DFT results

non-crystalline In0.08Ga0.05Te0.87 by r2SCAN+rVV10 (remark: a learned potential made the glass) → vibrational contribution to the entropy at 300 K 6.07 k_B per atom, E_ZPE 17.1 meV atom⁻¹
amorphous In66Mg29Ge5 oxide by r2SCAN+rVV10 (remark: a learned potential made the glass) → vibrational contribution to the entropy at 300 K 2.50 k_B per atom, E_ZPE 63.6 meV atom⁻¹
non-crystalline Hf0.38La0.33Si0.29O1.84 by r2SCAN+rVV10 (remark: a learned potential made the glass) → vibrational contribution to the entropy at 300 K 2.47 k_B per atom, E_ZPE 73.2 meV atom⁻¹
non-crystalline Zn0.3Sn0.28In0.24Ga0.18O1.49 by r2SCAN+rVV10 (remark: a learned potential made the glass) → vibrational contribution to the entropy at 300 K 2.56 k_B per atom, E_ZPE 64.1 meV atom⁻¹
amorphous Si38Al37Ca25 oxide by r2SCAN+rVV10 (remark: a learned potential made the glass) → vibrational contribution to the entropy at 300 K 1.89 k_B per atom, E_ZPE 90.3 meV atom⁻¹
non-crystalline C4H (mass density 2.310 g cm⁻³) by r2SCAN+rVV10 (remark: a learned potential made the glass) → vibrational contribution to the entropy at 300 K 0.557 k_B per atom, E_ZPE 198 meV atom⁻¹
non-crystalline boron-nitrogen-hydrogen (40 at.% B, 29 at.% N and 31 at.% H, mass density 2.009 g cm⁻³) by r2SCAN+rVV10 (remark: a learned potential made the glass) → vibrational contribution to the entropy at 300 K 0.725 k_B per atom, E_ZPE 190 meV atom⁻¹
amorphous Hf80Ta15La5 oxide by r2SCAN+rVV10 (remark: a learned potential made the glass) → vibrational contribution to the entropy at 300 K 2.47 k_B per atom, E_ZPE 67.8 meV atom⁻¹